strontium gold oxide SrAu2O4 (I41/a), Y_Sr by r2SCAN with HSE06 band edges (remark: further charges may be stable) -> number of unpaired spins in charge state +1 0.00, number of unpaired spins in charge state 0 1
NaCl-type NaI, hole transport by r2SCAN + SOC -> thermoelectric power at 600 K and a carrier density of 1e+18 cm⁻³ 707 μV/K, thermoelectric power at 600 K and a carrier density of 1e+19 cm⁻³ 509 μV/K, thermoelectric power at 600 K and a carrier density of 1e+20 cm⁻³ 314 μV/K, thermoelectric power at 600 K and a carrier density of 1e+21 cm⁻³ 142 μV/K
KH4F5 (I41/a), n-type carriers by HSE06 + SOC -> maximum PF/τ at 300 K 3.3 ×10¹⁰ W/(m K² s), maximum PF/τ at 600 K 9.4 ×10¹⁰ W/(m K² s), maximum PF/τ at 900 K 17 ×10¹⁰ W/(m K² s)
BaCF (C2/m) by DFT-r2SCAN -> E_hull 28 meV/atom, crystal binding energy relative to isolated atoms 5.64 eV per atom, mass density 4.33 g cm⁻³
Cd4Hg2STe5 (P3m1), -1% biaxial strain in the (0001) plane by DFT-PBEsol -> lowest zone-center optical phonon frequency (negative if imaginary) 15.36 cm⁻¹
hafnium zirconium platinum antimonide HfZr2Pt4Sb4 (I-42m) by DFT-r2SCAN (remark: without LO-TO splitting) -> highest phonon wavenumber at q = 0 (without LO–TO splitting) 231 cm⁻¹
Cu(NH3)2Cl2 (Cmcm) by r2SCAN+U+rVV10 -> principal EFG component Vzz at the Cu site -10.2 ×10²¹ V/m², asymmetry parameter of the electric field gradient at Cu 0.21, unsigned quadrupole coupling constant (QCC) of Cu 54.4 MHz, highest ν_NQR(Cu) 27.4 MHz, principal EFG component Vzz at the N site -4.17 ×10²¹ V/m², asymmetry parameter of the electric field gradient at N 0.02
intermetallic Ti2AuZn2 (P4/mbm) by DFT-r2SCAN -> avg. Bader vol. (Ti) 11.4 Å3, avg. Bader vol. (Au) 24.2 Å3, avg. Bader vol. (Zn) 15.9 Å3
intermetallic Ti3NiZn2 (P4/mmm) by DFT-r2SCAN -> Ni magnetic moment 0.58 μ_B
rubidium magnesium cadmium fluoride Rb2MgCdF6 (Fm-3m), -2% biaxial strain in the (001) plane by DFT-r2SCAN -> me* 0.54 m0
Tl-1212 TlBa2PrCu2O7 by DFT-r2SCAN (remark: 4f levels left out; 4f moments left out) -> slope of Eg versus pressure 1.8 meV/GPa, computed bandgap volume deformation potential αV -0.19 eV, computed dE_g^dir/d ln V -2.84 eV, normalized volume derivative of the magnetic moment, (V/M)(dM/dV) 0.09, modulus of hydrostatic compression 111 GPa
intermetallic In6GaSn2 (C2/m) by DFT-r2SCAN -> interband ε2 at 0.5 eV 195, interband ε2 at 0.75 eV 119, interband ε2 at 1 eV 83, interband ε2 at 1.25 eV 59, interband ε2 at 1.5 eV 41, interband ε2 at 2 eV 20
calcium copper sulfide CaCu2S2 (P-3m1) by DFT-r2SCAN -> hole polaron coupling constant α 0.89, Frohlich parameter (electron) 0.51
pyrochlore Lu2Ti2O7, at 1.5 GPa by DFT-HSE06 -> computed energy gap 4.32 eV
YBrCl2 (C2/m) by r2SCAN+rVV10 shifted to the HSE06 gap -> n∞ 1.78, high-frequency dielectric constant 3.15, RI at 589 nm 1.81, long-wavelength birefringence 0.047, birefringence at 589 nm 0.053, constringence 33
ScTa6C3S6 (C2/m) by DFT-r2SCAN -> interband ε2 at 0.5 eV 30, interband ε2 at 0.75 eV 16, interband ε2 at 1 eV 13, interband ε2 at 1.25 eV 12, interband ε2 at 1.5 eV 9.1, interband ε2 at 2 eV 7.1